Computed values

- YCu2O4 in I41/a, Cu and Y on each other's sites, charge: 0: DFT-r2SCAN swap energy ΔE_swap for two nearby atoms 3.36 eV
- Ti8GeSi7 in P-1, triclinic, paired Ge-on-Si and Si-on-Ge antisites, charge: 0: DFT-r2SCAN swap energy ΔE_swap for two nearby atoms -0.01 eV
- LiCaP3O9 in P-1, triclinic, paired Ca-on-Li and Li-on-Ca antisites, charge: 0: DFT-r2SCAN swap energy ΔE_swap for two nearby atoms 0.84 eV
- L12 Cu3Al, paired Al-on-Cu and Cu-on-Al antisites, charge: 0: DFT-r2SCAN swap energy ΔE_swap for two nearby atoms 0.52 eV
- Lu2TiO5 in Pnma, orthorhombic, paired Lu-on-Ti and Ti-on-Lu antisites, charge: 0: DFT-r2SCAN swap energy ΔE_swap for two nearby atoms 2.57 eV